Calculated properties

Task: estimate the r2SCAN+rVV10 shifted to the HSE06 gap result for C22H34Cu2I2O4S4 [C2/m].
Answer: refractive index at 589 nm for light polarized at 6° to a 1.80, real part of the refractive index for E ∥ b at 589 nm 1.86 and refractive index at 589 nm nearly normal to the ab plane 1.92

Q: What does r2SCAN shifted to the HSE06 gap give for rhombohedral Ag3SF [R3]?
A: The ordinary index no at 589 nm (E ⊥ c) is 2.62 and the refractive index along the c axis at 589 nm is 2.75.

Q: What does r2SCAN shifted to the HSE06 gap give for Sr3Si4 [P42/mnm]?
A: The ordinary index no at 589 nm (E ⊥ c) is 3.73 and the refractive index along the c axis at 589 nm is 3.69.

Task: estimate the r2SCAN+U shifted to the HSE06 gap result for Ca3Ni3PdO8 [R-3m].
Answer: ordinary index no at 589 nm (E ⊥ c) 2.23 and refractive index along the c axis at 589 nm 2.13

Q: What does r2SCAN shifted to the HSE06 gap give for DyCu3S3 [R-3]?
A: The ordinary index no at 589 nm (E ⊥ c) is 3.07 and the refractive index along the c axis at 589 nm is 3.29.

Task: estimate the r2SCAN shifted to the HSE06 gap result for LiPaGeS4 [Imma].
Answer: refractive index na at 589 nm 2.89, real part of the refractive index for E ∥ b at 589 nm 2.97 and refractive index along the c axis at 589 nm 3.06

Task: estimate the r2SCAN+U shifted to the HSE06 gap result for monoclinic Bi3WO7 [C2].
Answer: index of refraction for 589 nm light polarized perpendicular to the bc-plane 2.77, real part of the refractive index for E ∥ b at 589 nm 2.81 and refractive index along the c axis at 589 nm 3.45

Q: What does r2SCAN shifted to the HSE06 gap give for rhombohedral Co2Sn3S3 [R-3]?
A: The ordinary index no at 589 nm (E ⊥ c) is 5.22 and the refractive index along the c axis at 589 nm is 4.86.

Q: What does r2SCAN+rVV10 shifted to the HSE06 gap give for triclinic C11H13N5O6 [P-1]?
A: The refractive index at 589 nm for light polarized at 33° to b is 1.63, the refractive index at 589 nm for light polarized at 15° to a is 1.79 and the refractive index at 25° from [001] at a wavelength of 589 nm is 1.93.

Task: estimate the r2SCAN+rVV10 shifted to the HSE06 gap result for tetragonal K2SrI2Cl2 [I4/mmm].
Answer: ordinary index no at 589 nm (E ⊥ c) 1.72 and refractive index along the c axis at 589 nm 1.75

Task: estimate the r2SCAN+rVV10 shifted to the HSE06 gap result for orthorhombic K2OsCOBr5 [Pnma].
Answer: refractive index na at 589 nm 2.36, real part of the refractive index for E ∥ b at 589 nm 2.42 and refractive index along the c axis at 589 nm 2.27

Task: estimate the r2SCAN+U shifted to the HSE06 gap result for monoclinic Na3Y2MoO6 [C2/m].
Answer: refractive index n for 589 nm light polarised normal to (001) 1.91, refractive index na at 589 nm 2.04 and real part of the refractive index for E ∥ b at 589 nm 2.04

Q: What does r2SCAN+rVV10 shifted to the HSE06 gap give for triclinic HgV2O2F8 [P-1]?
A: The refractive index at 589 nm for light polarized at 40° to b is 1.74, the refractive index at 589 nm for light polarized at 48° to a is 1.77 and the refractive index at 18° from [001] at a wavelength of 589 nm is 1.95.

Q: What does r2SCAN shifted to the HSE06 gap give for NdTbCu2O2Se2 [P4mm]?
A: The ordinary index no at 589 nm (E ⊥ c) is 2.82 and the refractive index along the c axis at 589 nm is 2.67.

Q: What does r2SCAN+rVV10 shifted to the HSE06 gap give for monoclinic C7H16N8O4S2 [C2]?
A: The real part of the refractive index for E ∥ b at 589 nm is 1.65, the refractive index at 589 nm for light polarized at 16° to a is 1.84 and the refractive index at 46° from [001] at a wavelength of 589 nm is 1.88.

Task: estimate the r2SCAN shifted to the HSE06 gap result for trigonal RbScCr2O8 [P-3m1].
Answer: ordinary index no at 589 nm (E ⊥ c) 2.03 and refractive index along the c axis at 589 nm 2.04

Task: estimate the r2SCAN shifted to the HSE06 gap result for orthorhombic YTaIr2Sb2 [Pmn2_1].
Answer: refractive index na at 589 nm 4.80, real part of the refractive index for E ∥ b at 589 nm 4.99 and refractive index along the c axis at 589 nm 4.88

Q: What does r2SCAN shifted to the HSE06 gap give for Pb7TeO13 [R3m]?
A: The ordinary index no at 589 nm (E ⊥ c) is 2.46 and the refractive index along the c axis at 589 nm is 2.43.

Q: What does r2SCAN shifted to the HSE06 gap give for triclinic ordered Ga0.5Al1.5O3 [P-1]?
A: The refractive index at 589 nm nearly normal to the ab plane is 1.73, the refractive index at 589 nm for light polarized at 4° to b is 1.74 and the n(589 nm) nearly ⊥ bc is 1.74.

Q: What does r2SCAN+U shifted to the HSE06 gap give for orthorhombic MgV2O4 [Pbcm]?
A: The refractive index na at 589 nm is 2.32, the real part of the refractive index for E ∥ b at 589 nm is 2.29 and the refractive index along the c axis at 589 nm is 2.34.

Q: What does r2SCAN shifted to the HSE06 gap give for triclinic MgSnP2O7 [P-1]?
A: The refractive index at 38° from [001] at a wavelength of 589 nm is 1.81, the refractive index at 589 nm for light polarized at 37° to a is 1.83 and the refractive index at 589 nm for light polarized at 37° to b is 1.91.

Q: What does r2SCAN shifted to the HSE06 gap give for rhombohedral Ba4ZrTi3O12 [R-3m]?
A: The ordinary index no at 589 nm (E ⊥ c) is 2.16 and the refractive index along the c axis at 589 nm is 2.19.

Q: What does r2SCAN shifted to the HSE06 gap give for trigonal TbGaTeO6 [P312]?
A: The ordinary index no at 589 nm (E ⊥ c) is 1.90 and the refractive index along the c axis at 589 nm is 1.87.

Q: What does r2SCAN+rVV10 shifted to the HSE06 gap give for CaMg5(CO3)(PO4)3(OH) [P-1]?
A: The refractive index at 589 nm for light polarized at 26° to b is 1.60, the refractive index at 23° from [001] at a wavelength of 589 nm is 1.63 and the refractive index at 589 nm for light polarized at 34° to a is 1.64.